With r2SCAN meta-GGA, we obtain for the (001) surface of BaMg2Ge2 (space group I4/mmm) (ending in half a plane of Ba over Ge) an electron work function of 2.43 eV. Calculations on tetragonal Co$_2$B(211) (space group I4/mcm) with r2SCAN meta-GGA yield an electron work function of 4.95 eV. Calculations on cubic RuPtP(110) (space group F-43m) (t$_{film}$ = 15.7 Å) with HSE06 hybrid DFT yield an electron work function of 4.94 eV. Calculations on hexagonal YAuGe(10-10) (space group P6$_3$mc) (AuGe termination above 2 Y) with r2SCAN meta-GGA yield an electron work function of 4.52 eV.